| Formula | Symmetry | Functional | Plasma frequency [eV] | Rms Fermi velocity [×10⁵ m/s] | Resistivity times mean free path [×10⁻¹⁶ Ω m²] | Lowest plasma frequency [eV] | Highest plasma frequency [eV] | Resistivity times mean free path along best axis [×10⁻¹⁶ Ω m²] |
|---|---|---|---|---|---|---|---|---|
| Na2FeN2 | Ibam | r²SCAN | 0.44 | 1.16 | 349 | 0.19 | 0.67 | 158 |
| NdMg12 | I4/mmm | r²SCAN | 4.27 | 7.02 | 20.4 | 3.58 | 5.40 | 13.8 |
| Sr2PtSn6 | Amm2 | r²SCAN | 4.44 | 7.56 | 20.2 | 1.63 | 5.48 | 13.7 |
| Ti2Zn5Si | Pbam | r²SCAN | 3.74 | 4.52 | 17.6 | 3.34 | 4.42 | 12.5 |